- Na₂H₂P₂O₆·6H₂O [C2/c]: HSE06 hybrid DFT electronic contribution to the dielectric constant 2.24, refractive index 1.50, optical anisotropy Δn 0.015, sub-gap reflectivity R 0.040, αe 18.6 Å³ per formula unit; vs observed: Na2H2P2O6(H2O)6 (phase not stated): refractive index 1.4927 (single crystal, at 535 nm, middle principal value)